Compound & Space group & System & Functional & Result & expt. \\
\hline
Eu7Au3 & P63mc & 151Eu Mössbauer spectrum & r²SCAN & mean isomer shift against EuF3 -5.7 mm/s & - \\
Tl9SmTe6 & I4/m & - & r2SCAN+rVV10 & electrons per atom (filled shells, Tl 6s) 1.8; band centre from the valence band top (filled shells, Tl 6s) -5.18 eV; electrons per atom (filled shells, Tl 6p) 1.2; electrons per atom (filled shells, Sm 5d) 1.9; electrons per atom (filled shells, Te 5s) 1.7; band centre from the valence band top (filled shells, Te 5s) -10.66 eV & - \\
rocksalt lead monoselenide & - & - & r2SCAN, corrected for spin-orbit coupling & energy of formation -0.57 eV/atom & formation enthalpy -103 kJ/mol, or -0.534 eV/atom (cubic) \\
tetragonal Ni$_3$CuZn$_4$ & I4/mmm, no. 139 & - & r²SCAN & shear modulus 65.1 GPa; Young's modulus 172 GPa; Poisson ratio 0.32; density 8.84 g/cm³; hydrostatic bulk modulus 160 GPa; universal anisotropy index 1.8 & - \\